Computed values

crystal  symmetry  method  static dielectric constant
KGaF3 (potassium gallium fluoride)  P-1  DFT (r2SCAN)  5.6